Crystal, Symmetry, System, Functional, Remark, Result
RhSSn, P2_1/c, "v_{Rh} center, at the defect's most favorable μ limit", r2SCAN with HSE06 band edges, further charges may be stable, formation energy in the +1 charge state with the Fermi level at the valence band maximum 2.20 eV; formation energy in the 0 charge state with the Fermi level at the valence band maximum 2.46 eV
CdMg2Te3, Cc, "H_{i} center, at the defect's most favorable μ limit", r2SCAN+rVV10 with HSE06 band edges, -, formation energy in the +1 charge state with the Fermi level at the valence band maximum 0.84 eV; formation energy in the -1 charge state with the Fermi level at the valence band maximum 3.34 eV
Ga4MgO7, C2/c, "v_{O} center, lattice site 4e (0, 0.45, 0.25), growth environment where the defect forms most readily", r2SCAN with HSE06 band edges, further charges may be stable, formation energy in the +2 charge state with the Fermi level at the valence band maximum -4.41 eV; formation energy in the +1 charge state with the Fermi level at the valence band maximum -0.81 eV; formation energy in the 0 charge state with the Fermi level at the valence band maximum 1.29 eV
B-tantalum(V) oxide, -, "C_{O} center, at (0.11, 0.45, 0.97), Wyckoff 8f, defect E_form minimized over allowed chemical potentials", r2SCAN with HSE06 band edges, -, formation energy in the +4 charge state with the Fermi level at the valence band maximum -7.78 eV; formation energy in the +3 charge state with the Fermi level at the valence band maximum -4.56 eV; formation energy in the +2 charge state with the Fermi level at the valence band maximum -1.88 eV; formation energy in the +1 charge state with the Fermi level at the valence band maximum 1.35 eV; formation energy in the -1 charge state with the Fermi level at the valence band maximum 7.94 eV; formation energy in the -2 charge state with the Fermi level at the valence band maximum 11.09 eV